We ran r2SCAN on WY2O6 (P2/c, No. 13) (temp. 300 K) and found that its κ_ph is 4.7 W m⁻¹ K⁻¹, its isotopically pure lattice thermal conductivity is 4.7 W m⁻¹ K⁻¹, its lattice thermal conductivity at a grain size of 100 nm is 3.2 W m⁻¹ K⁻¹, its lattice contribution to the thermal diffusivity is 1.9 mm²/s, its constant-volume heat capacity is 2.53 MJ/(m³ K) and its anharmonic phonon linewidth as a percentage of phonon frequency (weighted by heat capacity) is 1.9.

When CuV(PO4)2 (P21/m) (at 600 K) is calculated with r2SCAN, the κ_L,a is 2.7 W m⁻¹ K⁻¹, the lattice thermal conductivity along [010] is 3.8 W m⁻¹ K⁻¹ and the κ_lat (c axis) is 3.4 W m⁻¹ K⁻¹.

We ran r2SCAN on scheelite-type CaSeO4 (temp. 600 K) and found that its κ_L,a is 2.5 W m⁻¹ K⁻¹, its lattice thermal conductivity along [010] is 2.5 W m⁻¹ K⁻¹ and its κ_lat (c axis) is 1.9 W m⁻¹ K⁻¹.

We ran r2SCAN on TbAsSe (Pnma, No. 62) (temp. 600 K) (remark: metallic, and in good metals electrons carry most of the heat; the lattice part leaves out scattering by electrons, so may be too high) and found that its κ_L,a is 1.5 W m⁻¹ K⁻¹, its lattice thermal conductivity along [010] is 3.7 W m⁻¹ K⁻¹ and its κ_lat (c axis) is 3.2 W m⁻¹ K⁻¹.

We ran r2SCAN on PtPdTeO6 (P-31c, No. 163) (temp. 600 K) and found that its κ_L,a is 8.8 W m⁻¹ K⁻¹, its lattice thermal conductivity along [010] is 8.8 W m⁻¹ K⁻¹ and its κ_lat (c axis) is 4.5 W m⁻¹ K⁻¹.

We ran r2SCAN on K3HoP2O8 (P21/m, No. 11) (temp. 300 K) and found that its κ_L,a is 1.0 W m⁻¹ K⁻¹, its lattice thermal conductivity along [010] is 1.7 W m⁻¹ K⁻¹ and its κ_lat (c axis) is 1.5 W m⁻¹ K⁻¹.

When ZnMg2Sb2 (P3m1, No. 156) (temp. 300 K) is calculated with r2SCAN, the κ_L,a is 1.5 W m⁻¹ K⁻¹, the lattice thermal conductivity along [010] is 1.5 W m⁻¹ K⁻¹ and the κ_lat (c axis) is 0.88 W m⁻¹ K⁻¹.

When BTe (R-3m) (at 600 K) is calculated with r²SCAN+rVV10, the κ_L,a is 37 W m⁻¹ K⁻¹, the lattice thermal conductivity along [010] is 37 W m⁻¹ K⁻¹ and the κ_lat (c axis) is 1.4 W m⁻¹ K⁻¹.

We ran r2SCAN on MgMoN2 (P63/mmc) (at 600 K) and found that its κ_ph is 25 W m⁻¹ K⁻¹, its isotopically pure lattice thermal conductivity is 27 W m⁻¹ K⁻¹, its lattice thermal conductivity at a grain size of 100 nm is 18 W m⁻¹ K⁻¹, its lattice contribution to the thermal diffusivity is 6.5 mm²/s, its constant-volume heat capacity is 3.85 MJ/(m³ K) and its anharmonic phonon linewidth as a percentage of phonon frequency (weighted by heat capacity) is 1.0.

When pyrochlore Sn2Yb2O7 (temp. 300 K) is calculated with r2SCAN, the κ_ph is 4.4 W m⁻¹ K⁻¹, the isotopically pure lattice thermal conductivity is 4.4 W m⁻¹ K⁻¹, the lattice thermal conductivity at a grain size of 100 nm is 2.6 W m⁻¹ K⁻¹, the lattice contribution to the thermal diffusivity is 1.7 mm²/s, the constant-volume heat capacity is 2.59 MJ/(m³ K) and the anharmonic phonon linewidth as a percentage of phonon frequency (weighted by heat capacity) is 3.3.

When Mo2SeS3 (P3m1, No. 156) (temp. 300 K) is calculated with r²SCAN+rVV10, the κ_ph is 55 W m⁻¹ K⁻¹, the isotopically pure lattice thermal conductivity is 64 W m⁻¹ K⁻¹, the lattice thermal conductivity at a grain size of 100 nm is 22 W m⁻¹ K⁻¹, the lattice contribution to the thermal diffusivity is 29 mm²/s, the constant-volume heat capacity is 1.90 MJ/(m³ K) and the anharmonic phonon linewidth as a percentage of phonon frequency (weighted by heat capacity) is 0.22.

When LuOI (P4/nmm, No. 129) (temp. 600 K) is calculated with r²SCAN+rVV10, the κ_ph is 2.4 W m⁻¹ K⁻¹, the isotopically pure lattice thermal conductivity is 2.4 W m⁻¹ K⁻¹, the lattice thermal conductivity at a grain size of 100 nm is 2.0 W m⁻¹ K⁻¹, the lattice contribution to the thermal diffusivity is 1.3 mm²/s, the constant-volume heat capacity is 1.77 MJ/(m³ K) and the anharmonic phonon linewidth as a percentage of phonon frequency (weighted by heat capacity) is 4.8.